compound; symmetry; functional; remark; net magnetic moment [μB per formula unit]
orthorhombic Ca₃MoN₃; Cmcm; r2SCAN; -; 0.00
orthorhombic YTaB₄; Pbam; r2SCAN; -; 0.00
ZnBe2MoN4; Pmn21; r2SCAN; -; 0.00
CrMn2Co; Fm-3m; rSCAN; doubtful: the run may have ended in a false, metastable or unconverged electronic or spin state; 11.27